When ScRu2Si [No. 225] is calculated with r2SCAN meta-GGA, the interband ε2 (3 eV) is 7.0 and the interband ε2 (5 eV) is 24.
We ran r2SCAN + spin-orbit coupling on n-type carriers in TiP2O6F2 [No. 164] and found that its Seebeck coefficient at 900 K (doping 1e+18 per cm³) is -794 μV/K, its Seebeck coefficient at 900 K (doping 1e+19 per cm³) is -596 μV/K, its Seebeck coefficient at 900 K (doping 1e+20 per cm³) is -400 μV/K and its Seebeck coefficient at 900 K (doping 1e+21 per cm³) is -220 μV/K.
We ran r2SCAN+rVV10 on AgGa2Te3I [No. 8] and found that its energy above hull is 22 meV/atom, its cohesive energy is 2.96 eV/atom, its density is 5.53 g/cm³ and its formation energy with spin-orbit coupling is -0.351 eV/atom.
When Y3Fe2Ga3O12 garnet is calculated with r2SCAN+U and HSE06, the electronic permittivity is 4.00, the ionic permittivity is 10.1, the refractive index is 2.00, the birefringence is 0.000, the reflectance below the gap is 0.111 and the electronic polarisability is 28.1 Å³ per formula unit.